| crystal | space group | theory | result |
|---|---|---|---|
| CuAu-ordered GaAs0.5P0.5 | - | HSE06 + SOC | carrier concentration n = p in the undoped material at 900 K 5.9e+14 cm^-3 |
| monoclinic Ba1 F6 Sn2 | C2/c | r2SCAN + SOC | SOC-induced valence-band spin splitting 0.00 meV; valence-band spin-splitting strength αv 0.00 eV Å; conduction-band spin splitting 0.00 meV; CB spin-splitting coefficient α 0.00 eV Å |